DFT results

Crystal  Symmetry  System  Functional  Result
orthorhombic CaNiO3  Cmcm  -  r²SCAN  share of the positive part of the expansion at 300 K that modes with a negative Grüneisen parameter cancel, by r2SCAN 0.00 %; mean linear thermal expansion at 300 K in the full quasi-harmonic approximation by r2SCAN 8.6 10⁻⁶/K
tetragonal Cu4P  I4/m  same cell size and shape as Cu4As  MACE-MPA-0 (machine-learned potential)  lowest optical phonon at the zone centre (negative if imaginary) 45.69 cm⁻¹
KFe2Cl6  P-1  -  r2SCAN+U+rVV10  nearest neighbours (Fe–Cl) 2.21 Å; nearest neighbours (K–Cl) 3.16 Å
LaAgZnGe2  I-4m2  -  r²SCAN  resistivity times mean free path along worst axis 20.7 ×10⁻¹⁶ Ω m²
rhombohedral Ti2SbS  R3m  -  HSE  density of states within about 0.4 eV of the Fermi level 0.502 states/eV per atom
R-3m Sb2Te2Se(0001) on Cmc21 Si2N2O(110)  -  -  r2SCAN+rVV10  work of separation 0.533 J/m²; shortest distance across 2.51 Å; interface dipole -1.27 eV
Sc5HfN6  C2/m  -  r²SCAN  elastic constant (C44) 174 GPa; elastic constant (C55) 174 GPa; elastic constant (C66) 177 GPa; elastic constant (C15) 5.7 GPa; elastic constant (C25) -4.7 GPa; elastic constant (C35) 0.5 GPa
tetragonal Sc2Ir5SiB2  P4/mbm  mobile holes (h⁺)  HSE06 with spin–orbit coupling  Seebeck coefficient at 900 K (doping 1e+18 per cm³) -44 μV/K; Seebeck coefficient at 900 K (doping 1e+19 per cm³) -44 μV/K; Seebeck coefficient at 900 K (doping 1e+20 per cm³) -45 μV/K; Seebeck coefficient at 900 K (doping 1e+21 per cm³) -52 μV/K